Calculated properties

r2SCAN+rVV10 run on Ca3YSb3 in Cc finished: net magnetic moment = 0.00 μB per formula unit
r²SCAN run on La2CdIn in Fm-3m finished: net magnetic moment = 0.86 μB per formula unit
GGA-PBEsol run on Mn2Hg2STe3 in R3m (remark: not the ground state) finished: net magnetic moment = 9.78 μB per formula unit
HSE run on Ni8AgAu in P2/m (remark: another spin order may be lower) finished: net magnetic moment = 7.17 μB per formula unit
r²SCAN run on EuDy2Ta2WN6 in Cmcm (remark: 4f moments left out; the magnetic order is undecided) finished: net magnetic moment = 6.99 μB per formula unit
r²SCAN run on CaCO3 in Pna2_1 finished: net magnetic moment = 0.00 μB per formula unit
HISS run on ScMnPb in P6_3/mmc (remark: another spin order may be lower) finished: net magnetic moment = 4.76 μB per formula unit
r2SCAN+rVV10 run on KSnSb in P6_3mc finished: net magnetic moment = 0.00 μB per formula unit